Computed values

Crystal & Space group & Method & Energy above the hull (EAH) [meV atom⁻¹] & Cohesive energy of the solid [eV atom⁻¹] & Density [g/cm³] & ΔH$_f$ (incl. SOC) [eV atom⁻¹] \\
\hline
rhombohedral Ca$_3$Hf$_3$WN$_8$ & R-3m & DFT (r2SCAN) & 51 & 6.30 & 7.91 & -1.517 \\